{"formula": "SrPd4Si4(001) surface", "sg": "I4/m, No. 87", "xc": "DFT (r2SCAN)", "remark": "on (001), next to Pd", "kinetic barrier to dissociative adsorption of H2 gas with the r2SCAN meta-GGA [eV]": 0.84, "kinetic barrier to dissociation of surface-bound H2 with the r2SCAN meta-GGA [eV]": 0.95, "H2 dissociation TS energy (r2SCAN) [eV]": 0.84}
{"formula": "Sc4CoRu3(100) surface", "sg": "I4/mmm, No. 139", "xc": "the study of a molecule's splitting in DFT (r2SCAN, on a path from the gas that only a learned potential relaxed)", "remark": "on (100)", "kinetic barrier to dissociative adsorption of H2 gas with the r2SCAN meta-GGA [eV]": 0}